DFT results

GGA-PBEsol run on HgTi2 in I4/mmm finished: Debye temperature (elastic) = 273.5 K
r²SCAN run on NiNbAs(001) surface in Pnma, Nb termination above As finished: electron work function = 4.0 eV
r²SCAN run on AlRh5Sc2B2 in P4/mbm finished: density of states at the Fermi level = 0.25 per eV per atom
GGA-PBEsol run on GaCu2AuTe4 in Amm2 finished: DOS within ~0.4 eV of E_F = 0.431 states/eV per atom
HSE run on Ru2SeS3 in P21, Ru 3d5/2 core level finished: core-level-to-VBM binding energy difference = 277.38 eV
r2SCAN+rVV10 run on AlZn2CuTe4 in I-42m finished: shear modulus = 26.2 GPa, E-modulus = 67.8 GPa, ν = 0.30, ρ = 5.51 g/cm³, bulk modulus B = 55.3 GPa, universal anisotropy = 0.71
GGA-PBEsol run on Rb2AuBi in Cmcm finished: G_H = 5.79 GPa, modulus of elasticity (Hill average) = 15.30 GPa, Poisson's ratio (Voigt–Reuss–Hill average) = 0.322, longitudinal sound velocity v_l (polycrystalline) = 1.875 km s⁻¹, polycrystalline transverse sound velocity = 0.961 km s⁻¹
r²SCAN run on Ba3AgBi2O9 in P-3m1 finished: ρ = 7.73 g/cm³